Computed values

r2SCAN gives Y2AuZn5 in Cmcm a CIELAB lightness of 83, a CIELAB a* of 3, a CIELAB b* (+ yellow, − blue) of 10 and a metric chroma C*$_{ab}$ of 10.

r2SCAN+U predicts that Cr1 Ga2 O5 in Pnnm has a crystal density of 4.53 g/cm³ and a formation energy with respect to competing phases of 96 meV/atom.

r2SCAN predicts that Ca1 La2 Ni1 in Cmcm has a ⟨V$_{Bader}$⟩(Ca) of 19.3 Å³, a ⟨V$_{Bader}$⟩(La) of 34.3 Å³ and a ⟨V$_{Bader}$⟩(Ni) of 33.1 Å³.

MACE-MPA-0 (machine-learned potential) predicts that Sc3 Se1 Te2 in Immm has a min. optical phonon freq. at Γ (imag. as negative) of 34.38 cm⁻¹.

r2SCAN+rVV10 predicts that amorphous IGO (Ga:In = 57:43) (remark: a learned potential made the glass) has a harmonic vibrational heat capacity per unit mass at 100 K of 0.183 J/(g K), a harmonic vibrational heat capacity per unit mass at 150 K of 0.268 J/(g K), a harmonic vibrational heat capacity per unit mass at 200 K of 0.335 J/(g K), a harmonic vibrational heat capacity per unit mass at 250 K of 0.385 J/(g K), a harmonic vibrational heat capacity per unit mass at room temperature of 0.421 J/(g K) and a harmonic vibrational heat capacity per unit mass at 400 K of 0.468 J/(g K).

r2SCAN gives Ba1 In1 Nb1 O6 Sr1 in F$\bar{4}$3m a shear modulus G of 82.4 GPa, an elastic modulus (E) of 211 GPa, a transverse contraction ratio of 0.28, a crystal density of 6.27 g/cm³, an inverse volume compressibility of 159 GPa and a universal anisotropy index A^U of 0.07.

r2SCAN predicts that Ce3 S6 Th1 Y2 in C2/m has an electric field gradient (EFG) V$_{zz}$ at yttrium nuclei of -0.65 ×10²¹ V/m², a η of the EFG at Y of 0.60, an electric field gradient (EFG) V$_{zz}$ at thorium nuclei of 5.65 ×10²¹ V/m², a η of the EFG at Th of 0.55, a Th NQCC (absolute value) of 425 MHz and a highest NQR transition frequency for Th of 121 MHz.

PBEsol+DMFT predicts that Ga2 Mg1 Mn1 Ru4 in Immm has a largest persistent d-electron local moment in the paramagnet of 2.803 μ_B and an instantaneous d-shell moment (maximum over sites) of 3.140 μ_B.

PBEsol + spin-orbit coupling predicts that W in Pm-3n has a phonon cutoff energy of 32 meV.

PBEsol predicts that Mn substituting for B in chalcopyrite CuBSe$_2$ (1 out of 10) has a net spin magnetisation per cell of 4 μ_B and a largest single-site spin moment (m$_{max}$) of 3.642 μ_B.

r2SCAN gives As3 C1 Sc8 Se3 in R$\bar{3}$m an electric field gradient (EFG) V$_{zz}$ at selenium nuclei of 1.86 ×10²¹ V/m² and a η of the EFG at Se of 0.98.

HSE06 predicts that an interstitial vanadium atom neighboring a substitutional Au impurity in Si (elemental silicon) has a (2+/+) double donor level above the valence band of 0.10 eV, a (2+/+) double donor level below the conduction band of 1.05 eV, a (+/0) donor level above the valence band of 0.30 eV, a (+/0) donor level below the conduction band of 0.84 eV, a (0/-) acceptor level above the valence band of 0.72 eV and a (0/-) acceptor level below the conduction band of 0.43 eV.

r2SCAN predicts that Er4Os7Ge6 in Im-3m has a shear modulus G of 96.6 GPa, an elastic modulus (E) of 247 GPa, a transverse contraction ratio of 0.28, a crystal density of 14.2 g/cm³, an inverse volume compressibility of 188 GPa and a universal anisotropy index A^U of 0.00.

r2SCAN shifted to the HSE06 gap predicts that Cr1 Pm6 S14 Si2 in P1 (remark: 4f levels left out) has a computed absorption edge offset above E$_g$ of 0.07 eV, a threshold energy for direct absorption of 10 per micrometer of 4.11 eV, a linear absorption coefficient (direct transitions, 589 nm) of 0.87 per μm and a η$_{max}$ of an ideal 0.5 μm thick solar cell (direct transitions only) of 22.3 %.

HSE06 gives C substituting for Si neighboring B substituting for Si in zinc-blende SiGe (ordered alloy structure) (remark: B_Si–C_Si(-1) can rearrange into a lower defect; B_Si(-1) can rearrange into a lower defect; C_Si(0) can rearrange into a lower defect) an E$_b$ ((B$_{\mathrm{Si}}$–C$_{\mathrm{Si}}$)$^{-}$ formed from B$_{\mathrm{Si}}^{-}$ + C$_{\mathrm{Si}}^{0}$, energy released on pairing) of -0.12 eV.

r2SCAN shifted to the HSE06 gap gives F6 Li1 Na1 Tc1 in P$\bar{3}$1c a long-wavelength refractive index of 1.51, an ε$_∞$ of 2.30, a n at 589 nm of 1.53, a birefringence Δn at long wavelengths of 0.029, a birefringence at 589 nm of 0.030 and a V-number of 57.

r2SCAN gives Au6 Cu1 Zn1 in P4/mmm an imaginary part of the dielectric constant due to interband transitions at 3 eV of 9.9 and an imaginary part of the dielectric constant due to interband transitions at 5 eV of 4.7.

r2SCAN + spin-orbit coupling gives electron carriers in O16 Sr2 Ti7 in R$\bar{3}$ (remark: The electrons are so heavy that they may hop rather than move in bands, which the calculation assumes) a maximum PF/τ at room temperature of 19 ×10¹⁰ W/(m K² s).

r2SCAN predicts that Ag2 Bi1 Sn1 in P4/mmm has an average net Bader charge per Ag atom of -0.12 e, an average net Bader charge per Sn atom of 0.20 e and an average net Bader charge per Bi atom of 0.05 e.

r2SCAN predicts that BaHf4(PO4)6 in R-3 has an electron effective mass of 3.60 m_e.

r2SCAN+rVV10 gives the marcasite-type CuSe$_2$(010)/tetragonal Fe$_2$B(001) interface a work per unit area to separate the interface into two free surfaces of 2.18 J/m², a closest atomic contact across the interface of 2.02 angstrom and a work function of CuSe$_2$ minus that of Fe$_2$B of -0.04 eV.

Boltzmann equation in r2SCAN+U gives 3R-copper(I) chromite a wave-like tunneling fraction of the lattice thermal conductivity at room temperature from the Boltzmann transport equation with r2SCAN+U of 0.22 % and a mean fractional phonon linewidth ⟨Γ/ω⟩ at room temperature from r²SCAN+U of 0.9 %.

r2SCAN predicts that Al1 Au5 Pd2 in Pbam has a minimum Pd–Al interatomic distance of 2.62 angstrom, a minimum Au–Al interatomic distance of 2.72 angstrom, a minimum Pd–Au interatomic distance of 2.77 angstrom and a nearest-neighbour spacing d(Au–Au) of 2.80 angstrom.

r2SCAN+rVV10 gives Co1 S26 in P1 a computed width of the largest electronic gap close to E$_F$ of 0.567 eV and a computed E$_{LUMO}$ − E$_{HOMO}$ of 0.567 eV.

r2SCAN+rVV10 gives the (10-1) surface of HgIn6Te4 in P-1 (remark: perhaps lowered by a distortion) a surface energy γ of 0.36 J/m².

r2SCAN+rVV10 with HSE06 band edges gives cubic PbS(110) grown on cubic La$_2$O$_3$(110) a valence band discontinuity ΔE$_v$ (positive if higher in PbS) of 2.28 eV.

r2SCAN+rVV10 with HSE06 band edges predicts that a vacancy on the In sublattice in Ag1 Cd2 In1 S4 in I$\bar{4}$2m (remark: further charges may be stable) has a 0–0 transition energy for hole capture starting from charge state -1 of 0.94 eV, a relaxation energy E$_{rel}$ (hole capture, initial charge -1) of 0.16 eV, a PL band maximum ħω_max for radiative capture of a VBM hole in charge state -1 of 0.78 eV and an emission bandwidth at room temperature for hole capture by a center of charge -1 of 0.21 eV.

r2SCAN gives Ag1 Au1 Zn1 Zr1 in F$\bar{4}$3m a Zn 3d orbital occupancy per atom of 9.9 and an E$_F$-referenced center of mass of the occupied Zn 3d partial DOS of -7.49 eV.

perturbation theory (r2SCAN) predicts that Ag2 Cd1 S4 Si1 in I$\bar{4}$2m has an electronic dielectric constant supplied to AMSET of 5.9.

r2SCAN predicts that Ni1 Pt1 in Cm has a shear modulus G of 83.8 GPa, a transverse contraction ratio of 0.33, a crystal density of 15.9 g/cm³, an inverse volume compressibility of 217 GPa and a universal anisotropy index A^U of 0.88.

r2SCAN gives the (01$\bar{1}$2) facet of Al1 Ir3 Y2 in R$\bar{3}$m (half a plane of IrAl termination above Y) a shift of the outer Ir atoms toward the vacuum, relative to the slab midplane of -0.25 angstrom and a shift of the outer Al atoms toward the vacuum, relative to the slab midplane of -0.08 angstrom.

r2SCAN gives BaNpF6 in Fm-3m an average volume per atom of 27.1 Å3/atom.